DFT results

Q: What does DFT (r2SCAN) give for Ta2CN in P4/mmm?
A: The differential Raman cross section per unit volume of the strongest line is 0 ×10⁻⁹ per cm per sr and the total Raman efficiency S_tot is 0 ×10⁻⁹ per cm per sr.

Task: estimate the DFT (r2SCAN) result for L12 FePt3 in Pm-3m.
Answer: differential Raman cross section per unit volume of the strongest line 0 ×10⁻⁹ per cm per sr and total Raman efficiency S_tot 0 ×10⁻⁹ per cm per sr